{"compound": "NbMo", "space_group": "Cmmm", "method": "PBEsol", "total EPC strength λ": 0.310, "electron mean free path at 300 K [nm]": 14.47}
{"compound": "Ti4AgC2Sb", "space_group": "P-6m2", "method": "r2SCAN", "remark": "doubtful", "total EPC strength λ": 0.541}
{"compound": "B2 RhZn", "system": "same cell size and shape as RhAl", "method": "r2SCAN", "total EPC strength λ": 0.203, "electron mean free path at 300 K [nm]": 18.17}